First-principles data

RuO3 [R-3c, rhombohedral] | r2SCAN | unit cell volume (hexagonal axes): 262.3 Å³ | number of formula units Z: 6 | volume per atom: 10.93 Å³
Bi2S [P-3m1, trigonal] | r2SCAN+rVV10 | unit cell volume (9 atoms): 268.9 Å³ | volume per atom: 29.88 Å³
Bi24PtAs7S48 [P1, triclinic] | r2SCAN+rVV10 | unit cell volume (80 atoms): 2044 Å³ | volume per atom: 25.55 Å³
Ti6Ga2C [P4/mmm] | HSE06 | unit cell volume (9 atoms): 135.1 Å³
Si [I4/mmm] | HSE06 | unit cell volume (2 atoms): 28.37 Å³
Mn2NF [I4_1/amd, tetragonal] | r2SCAN | unit cell volume: 187.4 Å³ | number of formula units Z: 4
LaNi12B6 [Cmc2_1, orthorhombic] | vdW-DF-cx | unit cell volume: 770.6 Å³ | number of formula units Z: 4 | volume per atom: 10.14 Å³
ZrTaSi4 [F222, orthorhombic] | PBE | unit cell volume: 374.3 Å³ | number of atoms in the cell: 24
PdAu3 [P-6m2, hexagonal] | PBEsol (remark: doubtful) | unit cell volume: 65.58 Å³ | number of atoms in the cell: 4 | volume per atom: 16.40 Å³
β-AuSe [C2/m] | r2SCAN+D3(BJ) | unit cell volume (Z = 4): 188.3 Å³ | volume per atom: 23.54 Å³
face-centered cubic Rh | LAK | unit cell volume: 58.00 Å³ | number of atoms in the cell: 4
AlB2-type VB2 [P6/mmm] | revTPSS | unit cell volume (Z = 1): 23.07 Å³ | volume per atom: 7.690 Å³
MgLaSn [I4/mmm, tetragonal] | r2SCAN | unit cell volume: 346.8 Å³ | number of atoms in the cell: 12
Zr6CN4O [C2, monoclinic] | r2SCAN | unit cell volume: 294.5 Å³ | number of atoms in the cell: 24
Cu2SnTe3 [Imm2, orthorhombic] | r2SCAN | unit cell volume: 344.5 Å³ | number of formula units Z: 2
LiLa2TaO6 [P2_1/c, monoclinic] | revPBE0 | unit cell volume (20 atoms): 264.0 Å³
SnGeSi2O8 [C2, monoclinic] | MACE-MPA-0 (machine-learned potential) | unit cell volume: 402.1 Å³ | number of formula units Z: 2
Hf2Zr2TiCrN6 [C2, monoclinic] | PBEsol (remark: not the ground state) | unit cell volume (Z = 2): 259.6 Å³ | volume per atom: 10.82 Å³
ZrTaTiWC4 [Cm] | HSE06 | unit cell volume (16 atoms): 174.8 Å³
MgLaRhSi2 [I-4m2, tetragonal] | LDA | unit cell volume: 180.3 Å³ | number of atoms in the cell: 10 | volume per atom: 18.03 Å³
AgCd3Br8 [C2/m] | r2SCAN+rVV10 | unit cell volume: 678.5 Å³ | number of atoms in the cell: 24
LaNi2GeN [Cmcm, orthorhombic] | PBEsol | unit cell volume (20 atoms): 284.9 Å³ | volume per atom: 14.25 Å³
FePt [Pm-3m, cubic] | SevenNet-0 (machine-learned potential) (remark: not the ground state) | unit cell volume: 28.68 Å³ | number of atoms in the cell: 2
Na2Ag2SnO4 [C2/m] | r2SCAN | unit cell volume (18 atoms): 274.1 Å³